Simulation summary

r2SCAN gives La3PdGe3 (Imm2) a C44 of 13.0 GPa, a C55 of 27.4 GPa and a C66 of 46.3 GPa.

r2SCAN+rVV10 predicts that C7H5Cl2NO (Cc, No. 9) has a C44 of 6.5 GPa, a C55 of 10.3 GPa, a C66 of 6.4 GPa, a C15 of 3.1 GPa, a C25 of 4.6 GPa and a C35 of 3.4 GPa.

r2SCAN+rVV10 gives EuSb2Zn2 (P-3m1, No. 164) a C11 of 98.4 GPa, a C12 of 34.0 GPa, a C13 of 31.9 GPa, a C33 of 76.7 GPa, a C44 of 12.2 GPa and a C14 of 5.8 GPa.

r2SCAN predicts that BaAg2In5 (Immm) has a C44 of 20.2 GPa, a C55 of 20.5 GPa and a C66 of 29.6 GPa.

r2SCAN predicts that Fe3Mo4 (P6/mmm, No. 191) has a C11 of 341 GPa, a C12 of 217 GPa, a C13 of 108 GPa, a C33 of 411 GPa and a C44 of 78.8 GPa.

r2SCAN predicts that Hg2O4W (C2/c, No. 15) has a C44 of 16.5 GPa, a C55 of 52.3 GPa, a C66 of 5.1 GPa, a C15 of 28.9 GPa, a C25 of 12.4 GPa and a C35 of 44.6 GPa.

r2SCAN gives Rh2AuGe (P4/mmm) a C11 of 279 GPa, a C12 of 156 GPa, a C13 of 160 GPa, a C33 of 251 GPa, a C44 of 70.1 GPa and a C66 of 51.9 GPa.

r2SCAN predicts that Mg7Pd2Ga2 (C2/m) has a C46 of 5.6 GPa.